DFT results

Compound, Symmetry, Method, Remark, Result, experimental value
C12H20N2OSi, P21, r2SCAN+rVV10, -, energy above hull 208 meV/atom; cohesive energy 4.51 eV/atom; density 1.35 g/cm³, -
Rb2CdThO4, "P2/m, no. 10", DFT (r2SCAN), -, energy above hull 46 meV/atom; cohesive energy 4.81 eV/atom; density 6.68 g/cm³; formation energy with spin-orbit coupling -2.328 eV/atom, -
C4H4CuN4O6, "Pmna, no. 53", r2SCAN+rVV10, -, energy above hull 595 meV/atom; cohesive energy 4.46 eV/atom; density 2.28 g/cm³, -
NaLi2Sb3S6, "C2/m, no. 12", DFT (r2SCAN), -, energy above hull 60 meV/atom; cohesive energy 3.20 eV/atom; density 3.80 g/cm³; formation energy with spin-orbit coupling -0.726 eV/atom, -
CsSrPuBr6, "P-31c, no. 163", r2SCAN+U, -, energy above hull 28 meV/atom; density 3.85 g/cm³, -
Mg3FeO4, "P21/m, no. 11", r2SCAN+U, -, energy above hull 12 meV/atom; density 4.19 g/cm³, -
KInO, C2/m, r2SCAN+rVV10, -, energy above hull 44 meV/atom; cohesive energy 3.43 eV/atom; density 4.23 g/cm³, -
KLiInI3, P21/m, r2SCAN+rVV10, -, energy above hull 50 meV/atom; cohesive energy 2.74 eV/atom; density 3.64 g/cm³; formation energy with spin-orbit coupling -1.128 eV/atom, -
Fr4TiSe4, I-42m, r2SCAN+rVV10, -, energy above hull 0.0 meV/atom; density 5.48 g/cm³; formation energy with spin-orbit coupling -1.422 eV/atom, -
YCu3Se3, "R-3, no. 148", DFT (r2SCAN), -, energy above hull 17 meV/atom; cohesive energy 4.21 eV/atom; density 6.21 g/cm³, "YCu3Se3 (trigonal, Cu2Gd2/3Se2 type): density = 6.14 g/cm³ (X-ray)"
Ba2ThS6, "P42/nmc, no. 137", r2SCAN+rVV10, -, energy above hull 0.0 meV/atom; cohesive energy 5.20 eV/atom; density 4.80 g/cm³; formation energy with spin-orbit coupling -1.944 eV/atom, -
Ca2Nb3O8, "C2/m, no. 12", DFT (r2SCAN), -, energy above hull 103 meV/atom; cohesive energy 6.53 eV/atom; density 4.67 g/cm³, -
Y2Hf2O5Se2, "I4/mmm, no. 139", DFT (r2SCAN), -, energy above hull 35 meV/atom; cohesive energy 6.97 eV/atom; density 6.77 g/cm³; formation energy with spin-orbit coupling -3.313 eV/atom, -
SmDyNBrCl2, "C2/m, no. 12", r2SCAN+rVV10, 4f levels left out, energy above hull 0.0 meV/atom; density 5.63 g/cm³, -
Pb2Eu2O7, "Fd-3m, no. 227", DFT (r2SCAN), -, energy above hull 0.0 meV/atom; cohesive energy 4.75 eV/atom; density 8.80 g/cm³; formation energy with spin-orbit coupling -2.005 eV/atom, -
Na2LiAlP2, "Cmce, no. 64", DFT (r2SCAN), -, energy above hull 0.0 meV/atom; cohesive energy 3.13 eV/atom; density 2.09 g/cm³, -
Rb3Fe(PO4)2, "C2/m, no. 12", r2SCAN+U, -, energy above hull 0.0 meV/atom; density 4.08 g/cm³, -
Bi2CuF12, P-1, r2SCAN+rVV10, -, energy above hull 13 meV/atom; cohesive energy 3.31 eV/atom; density 5.93 g/cm³; formation energy with spin-orbit coupling -1.916 eV/atom, -
La2Fe2S5, "Cmc21, no. 36", DFT (r2SCAN), -, energy above hull 23 meV/atom; cohesive energy 5.17 eV/atom; density 4.90 g/cm³, density = 4.76 g/cm³ (directly measured density)
C14H8Cl2F4Hg2O2, Cc, r2SCAN+rVV10, -, energy above hull 326 meV/atom; cohesive energy 4.78 eV/atom; density 3.19 g/cm³; formation energy with spin-orbit coupling -0.406 eV/atom, -
KAsSe2, "Cc, no. 9", r2SCAN+rVV10, -, energy above hull 0.0 meV/atom; cohesive energy 3.06 eV/atom; density 3.73 g/cm³, -
C12H16Br2CuN4O2, "P-1, no. 2", r2SCAN+rVV10, -, energy above hull 252 meV/atom; cohesive energy 4.55 eV/atom; density 2.11 g/cm³, -
Ba6Pd2O, "P21/c, no. 14", DFT (r2SCAN), -, energy above hull 68 meV/atom; cohesive energy 3.44 eV/atom; density 5.17 g/cm³, -
Ba2LaVO6, "Fm-3m, no. 225", DFT (r2SCAN), -, energy above hull 157 meV/atom; cohesive energy 6.06 eV/atom; density 6.11 g/cm³, -
Ba4GdCo3O12, "Cm, no. 8", r2SCAN+U, -, energy above hull 21 meV/atom; density 6.52 g/cm³, -
C9H6S2, "P-1, no. 2", r2SCAN+rVV10, -, energy above hull 180 meV/atom; cohesive energy 5.20 eV/atom; density 1.56 g/cm³, -
Sr2ZnWO6 (strontium zinc tungstate), "I4/m, no. 87", DFT (r2SCAN), -, energy above hull 0.0 meV/atom; cohesive energy 5.72 eV/atom; density 6.92 g/cm³; formation energy with spin-orbit coupling -2.702 eV/atom, -
CeV2O5, Cmcm, r2SCAN+U, -, energy above hull 68 meV/atom; density 5.80 g/cm³, -
Eu(SeO3)Br, Pnma, DFT (r2SCAN), -, energy above hull 0.0 meV/atom; cohesive energy 4.25 eV/atom; density 4.89 g/cm³, -
PbCd(CO3)2, "R-3, no. 148", DFT (r2SCAN), -, energy above hull 17 meV/atom; cohesive energy 5.10 eV/atom; density 5.59 g/cm³; formation energy with spin-orbit coupling -1.447 eV/atom, -
Rb2CuF5, P4/mmm, DFT (r2SCAN), -, energy above hull 0.0 meV/atom; cohesive energy 3.67 eV/atom; density 3.74 g/cm³, -
Li4Pa3S8, "C2, no. 5", DFT (r2SCAN), -, energy above hull 60 meV/atom; cohesive energy 4.97 eV/atom; density 4.49 g/cm³, -